DFT results

We ran PBEsol+D3(BJ) on trigonal Bi2Se3 (space group P-3m1) and found that its conventional cell volume is 138.0 Å³ and its number of formula units Z is 1.
We ran r2SCAN meta-GGA on AgCd2GaS4 (space group Pmn21) and found that its volume of the conventional unit cell is 375.7 Å³ and its number of formula units Z is 2.
When zincblende GaN (space group F-43m) is calculated with GGA-PBE, the volume of the unit cell is 97.38 Å³ and the number of atoms in the cell is 8.
When monoclinic WMoS3Te (space group Pm) is calculated with HSE06+D3, the cell volume V is 236.1 Å³ and the number of atoms in the cell is 12.
We ran r2SCAN+D3(BJ)-ATM on hexagonal GaTe and found that its cell volume (8 atoms) is 244.8 Å³ and its volume per atom is 30.60 Å³.
When Hg2SnGeAs4 (space group I-4) is calculated with r2SCAN+rVV10, the volume of the conventional unit cell is 424.5 Å³ and the number of formula units Z is 2.
We ran r2SCAN meta-GGA on tetragonal FeRhIr (space group I4mm) and found that its unit cell volume is 80.40 Å³ and its number of atoms in the cell is 6.
When rhombohedral LiAsF6 (space group R-3) is calculated with GGA-PBEsol, the unit cell volume (hexagonal axes) is 292.2 Å³ and the number of atoms in the cell is 24.
We ran r2SCAN meta-GGA on cubic CaPtH6 (space group F-43m) and found that its unit-cell volume is 357.8 Å³ and its number of formula units Z is 4.
We ran HISS on LuGe (space group Cmcm) and found that its volume of the conventional unit cell (Z = 4) is 168.5 Å³.
We ran DFT-LDA on fluorite CdF2 and found that its cell volume is 150.2 Å³ and its number of atoms in the cell is 12.
We ran MACE-MPA-0 (machine-learned potential) on orthorhombic BaSn (space group Cmcm) and found that its unit cell volume (8 atoms) is 317.2 Å³.